DFT results

Q: What does PBEsol+DMFT give for InMoHf$_2$ (P4/mmm) (6 GPa)?
A: The electronic heat capacity coefficient γ is 5.400 mJ/(mol K²).

Task: estimate the PBEsol+DMFT result for RhBaSi$_3$ (Fmm2).
Answer: electronic heat capacity coefficient γ 4.060 mJ/(mol K²)

Q: What does r²SCAN give for Ni$_{12}$VAs$_3$ (P4/mmm)?
A: The energy above hull is 63 meV/atom, the cohesive energy is 4.46 eV/atom, the states at Fermi level is 0.70 per eV per atom, the unenhanced Sommerfeld coefficient is 26.4 mJ/(mol K²) and the density is 9.10 g/cm³.

Task: estimate the r²SCAN+rVV10 result for AgSbP$_2$S$_6$ (P$\bar{1}$).
Answer: vibrational entropy (50 K) 47 J/(mol K), vibrational entropy (100 K) 115 J/(mol K), vibrational entropy (200 K) 226 J/(mol K), vibrational entropy (298 K) 307 J/(mol K), vibrational entropy (600 K) 468 J/(mol K) and vibrational entropy (1000 K) 592 J/(mol K)

Task: estimate the a learned potential, quasi-harmonic to first order, at constant pressure, without any electrons' part, on a structure that the potential relaxed and DFT didn't result for AlSiCN (P3m1).
Answer: heat capacity at constant pressure at 300 K by a learned potential 56.8 J/(mol K)

Task: estimate the r²SCAN result for Ga$_2$Pd$_7$Y (I4/mmm).
Answer: energy above hull 54 meV/atom, cohesive energy 4.54 eV/atom, states at Fermi level 0.17 per eV per atom, unenhanced Sommerfeld coefficient 3.9 mJ/(mol K²) and density 9.71 g/cm³

Task: estimate the r²SCAN result for ZnRhTi$_4$ (P4/mmm).
Answer: energy above hull 0.0 meV/atom, cohesive energy 4.70 eV/atom, states at Fermi level 0.63 per eV per atom, unenhanced Sommerfeld coefficient 8.88 mJ/(mol K²) and density 6.36 g/cm³

Task: estimate the r²SCAN+U result for Mn$_{11}$Cu$_7$O$_{24}$ (C2/m).
Answer: energy above hull 30 meV/atom, states at Fermi level 0.20 per eV per atom, unenhanced Sommerfeld coefficient 19.7 mJ/(mol K²) and density 5.45 g/cm³

Task: estimate the r²SCAN result for Li8Pb3 (R-3m).
Answer: energy above hull 0.0 meV/atom, cohesive energy 2.31 eV/atom, states at Fermi level 0.19 per eV per atom, unenhanced Sommerfeld coefficient 5.0 mJ/(mol K²), density 5.41 g/cm³ and formation energy with spin-orbit coupling -0.415 eV/atom

Task: estimate the PBEsol+DMFT result for Pd$_3$Ni$_3$V$_2$ (Pmmn) (superlattice with 2/2 periodicity).
Answer: electronic heat capacity coefficient γ 21.392 mJ/(mol K²)

Q: What does r²SCAN give for La$_{12}$Si$_6$Bi (Im$\bar{3}$)?
A: The energy above hull is 65 meV/atom, the cohesive energy is 4.73 eV/atom, the states at Fermi level is 0.85 per eV per atom, the unenhanced Sommerfeld coefficient is 38.2 mJ/(mol K²), the density is 5.82 g/cm³ and the formation energy with spin-orbit coupling is -0.651 eV/atom.

Q: What does PBEsol+DMFT give for a sheet of V2Sn3Se10 (C2/m) (1 layer)?
A: The electronic heat capacity coefficient γ is 87.45 mJ/(mol K²).